Calculated properties

orthorhombic Hf3SnC (space group Cmcm) by r²SCAN → shear modulus 83.1 GPa, modulus of elasticity in tension 209 GPa, negative ratio of transverse to axial strain 0.26, theoretical density 12.2 g/cm³, incompressibility K 140 GPa, universal anisotropy index A^U 0.77
monoclinic Ra2PaP3 (space group C2/m) by r2SCAN+rVV10 → mean atomic volume 31.4 Å³ per atom